Formula	Symmetry	Method	Cell volume (16 atoms) [Å³]	Volume per atom [Å³]
Zn2TeSe	Cm, #8	HSE12	492.0	30.75